Calculated properties

formula & symmetry & method & hull distance [meV/atom] & atomisation energy per atom [eV atom⁻¹] & electronic DOS g(E$_F$) [per eV per atom] & Sommerfeld parameter γ from the bare DOS at E$_F$ [mJ/(mol K²)] & mass density [g/cm^3] \\
\hline
monoclinic Sc-Ru-Al compound ScRuAl$_2$ & P2$_1$/m & r2SCAN & 95 & 5.00 & 0.43 & 4.00 & 4.97 \\